Computed values

| crystal | space group | theory | result |
|---|---|---|---|
| CrRh | Pmma | DFT-r2SCAN | energy above the ground-state hull 0.0 meV/atom; cohesive energy Ec 4.62 eV per atom; electronic density of states at the Fermi level N(EF) 0.85 per eV per atom; γ_band 4.00 mJ/(mol K²); mass density 9.53 g/cm³ |
| Mg2Pd2Sn | Immm | DFT-r2SCAN | energy above the ground-state hull 90 meV/atom; cohesive energy Ec 3.51 eV per atom; electronic density of states at the Fermi level N(EF) 0.37 per eV per atom; γ_band 4.35 mJ/(mol K²); mass density 6.75 g/cm³; formation energy with SOC -0.526 eV per atom |
| AlBaPdSi2 | I-4m2 | DFT-r2SCAN | energy above the ground-state hull 99 meV/atom; cohesive energy Ec 4.36 eV per atom; electronic density of states at the Fermi level N(EF) 0.27 per eV per atom; γ_band 3.25 mJ/(mol K²); mass density 5.39 g/cm³ |
| Ta3W2Fe | P4/mmm | DFT-r2SCAN | energy above the ground-state hull 39 meV/atom; cohesive energy Ec 7.48 eV per atom; electronic density of states at the Fermi level N(EF) 0.51 per eV per atom; γ_band 7.26 mJ/(mol K²); mass density 16.63 g/cm³; formation energy with SOC -0.066 eV per atom |
| CoLa2RhSi4 | Amm2 | DFT-r2SCAN | energy above the ground-state hull 21 meV/atom; cohesive energy Ec 5.43 eV per atom; electronic density of states at the Fermi level N(EF) 0.49 per eV per atom; γ_band 9.28 mJ/(mol K²); mass density 6.16 g/cm³ |
| BrCl6HSb | P1 | r2SCAN+rVV10 | energy above the ground-state hull 109 meV/atom; cohesive energy Ec 2.25 eV per atom; electronic density of states at the Fermi level N(EF) 0.23 per eV per atom; γ_band 4.77 mJ/(mol K²); mass density 2.63 g/cm³; formation energy with SOC -0.633 eV per atom |
| Ag4Ba2SbSn3 | P-4m2 | DFT-r2SCAN | energy above the ground-state hull 72 meV/atom; cohesive energy Ec 3.22 eV per atom; electronic density of states at the Fermi level N(EF) 0.49 per eV per atom; γ_band 11.5 mJ/(mol K²); mass density 7.27 g/cm³; formation energy with SOC -0.430 eV per atom |
| MnAuSb | F-43m | DFT-r2SCAN | energy above the ground-state hull 35 meV/atom; cohesive energy Ec 3.26 eV per atom; electronic density of states at the Fermi level N(EF) 0.06 per eV per atom; γ_band 0.45 mJ/(mol K²); mass density 9.40 g/cm³; formation energy with SOC -0.218 eV per atom |